Within r²SCAN, SnFeMn<sub>2</sub> (No. 44) is found to have a shear modulus of 44.6 GPa, a Young's modulus of 115 GPa, a Poisson's ratio σ of 0.29, a mass density of 7.70 g/cm3, a bulk modulus B of 91.6 GPa and a universal elastic anisotropy index of 3.7.

Within r²SCAN, GaY<sub>3</sub>O<sub>6</sub> (No. 36) is found to have a static dielectric constant of 13.5.

BiY<sub>2</sub>O<sub>5</sub> (No. 14) was studied in r2SCAN+rVV10, where its atomic volume equals 14.4 Å^3/atom.

Within r²SCAN, LiPb2OsO6 (I4/m) is found to have a plasma energy ħω_p of 2.13 eV, a r.m.s. Fermi speed of 3.23 ×10⁵ m/s, a resistivity–mean free path product (ρλ) of 35.5 ×10⁻¹⁶ Ω m², a lowest plasma frequency ω<sub>p</sub> of 0.94 eV, an ω<sub>p</sub>,max of 2.53 eV and a resistivity × MFP along the best axis of 25.6 ×10⁻¹⁶ Ω m².

Within r²SCAN, Ir<sub>2</sub>Ti<sub>2</sub>Ca (No. 139) is found to have a C11 of 160 GPa, a C12 of 132 GPa, a C13 of 109 GPa, a C33 of 215 GPa, a C44 of 36.4 GPa and a C66 of 53.4 GPa.

Li on Ca's site in CaMg3SiN4 (I41/a) was studied in r2SCAN with HSE06 band edges (remark: further charges may be stable), where its number of singly occupied orbitals in the 0 charge state equals 1 and its number of singly occupied orbitals in the -1 charge state equals 0.00.

ZnGeAsP (No. 160) was studied in r2SCAN + SOC (remark: The undoped crystal's own electrons and holes change the coefficient by 10 μV/K or more up to 10²⁰ per cm³ at 300 K, up to 10²⁰ at 600 K and up to 10²⁰ at 900 K, and the second set's often at heavier doping and lower temperature too. Those values, of which some even have their sign reversed, hang on the overlap, and on giving electrons and holes the same relaxation time. r2SCAN can close a real gap. HSE06 gives these bands a gap of 0.04 eV), where its undoped conductivity σ along lattice vector a divided by scattering time τ at 300 K equals 4.8 ×10¹⁸ per Ω m s, its undoped conductivity σ along lattice vector a divided by scattering time τ at 600 K equals 12 ×10¹⁸ per Ω m s, its undoped conductivity σ along lattice vector a divided by scattering time τ at 900 K equals 21 ×10¹⁸ per Ω m s, its undoped electrical conductivity over relaxation time along the c axis at 300 K equals 2.7 ×10¹⁸ per Ω m s, its undoped electrical conductivity over relaxation time along the c axis at 600 K equals 6.8 ×10¹⁸ per Ω m s and its undoped electrical conductivity over relaxation time along the c axis at 900 K equals 11 ×10¹⁸ per Ω m s.

Within DFT-LDA, Ti2CoRuPt2Al2 (C222) is found to have a magnetic moment per atom of 0.10 μB/atom.